compound  symmetry  functional  result
CuMgScS3  R3m, rhombohedral  r2SCAN meta-GGA  volume of the unit cell (hexagonal axes) 352.3 Å³; number of formula units Z 3
Pb3Ir2Te3  R-3, rhombohedral  r2SCAN+rVV10  volume of the unit cell (hexagonal axes) 2614 Å³; number of formula units Z 12
La2Au6Al  P-3m1, trigonal  optB88-vdW  volume of the unit cell (9 atoms) 195.8 Å³
Rb2ReI2Br4  I4/m, tetragonal  r2SCAN+rVV10  unit cell volume 620.5 Å³; number of atoms in the cell 18
HfZrSe2  P-6m2, hexagonal  r2SCAN+rVV10  cell volume V 79.28 Å³; number of formula units Z 1
sodium aluminum iodide (NaAlI4)  I-4, tetragonal  DFT (PBEsol)  unit-cell volume (Z = 2) 543.3 Å³
LaCuO3  C2/m  r2SCAN+U  unit-cell volume (20 atoms) 281.2 Å³
KInHf2O6  P4/mmm  SevenNet-0 (machine-learned potential)  unit-cell volume 138.6 Å³; number of atoms in the cell 10; volume per atom 13.86 Å³
Y2Ag2Mg2Ga  Cm  DFT (PBEsol)  unit cell volume (Z = 2) 298.6 Å³; volume per atom 21.33 Å³
SrSiN2  I-42d, tetragonal  revM06  conventional cell volume 208.8 Å³; number of atoms in the cell 16
Ca2ScNbO6  P4/mmm, tetragonal  DFT (PBE)  cell volume (10 atoms) 132.2 Å³
SnHfGe2  P-4m2, tetragonal  DFT (PBEsol)  conventional cell volume (4 atoms) 114.1 Å³
TiNb6Ge  Amm2, orthorhombic  DFT (PBEsol)  conventional cell volume (16 atoms) 272.3 Å³
LaLuO3  P63/mmc  DFT (PBEsol)  cell volume V 158.0 Å³; number of formula units Z 2; volume per atom 15.80 Å³
Au2In  I4/mmm, tetragonal  r2SCAN meta-GGA  volume of the unit cell (Z = 2) 116.5 Å³
TlLaCdBr6  P-31c, trigonal  r2SCAN+rVV10  volume of the conventional unit cell 650.3 Å³; number of atoms in the cell 18
platinum monogermanide (PtGe)  F-43m, cubic  DFT (PBE)  unit cell volume 180.0 Å³; number of formula units Z 4
MgCd2Zn3O6  R3, rhombohedral  DFT (PBE)  unit-cell volume (hexagonal axes, Z = 3) 496.3 Å³
CaSrTi2O6  P4mm, tetragonal  WC  conventional cell volume 116.9 Å³; number of formula units Z 1
Zr4HfAlN6  C2/m, monoclinic  DFT (PBEsol)  conventional cell volume (24 atoms) 301.1 Å³
Ca2ZrSnO6  P4/mmm  SevenNet-0 (machine-learned potential)  volume of the unit cell (Z = 1) 139.6 Å³; volume per atom 13.96 Å³
Ti5TaN6  P-3m1, trigonal  GFN1-xTB (tight binding)  volume of the unit cell 103.8 Å³; number of atoms in the cell 12
orthorhombic perovskite yttrium orthoscandate  -  r2SCAN0  conventional cell volume 242.0 Å³; number of formula units Z 4
neodymium aluminum oxide (NdAlO3)  R-3c, rhombohedral  r2SCAN meta-GGA  unit cell volume (hexagonal axes, Z = 6) 318.3 Å³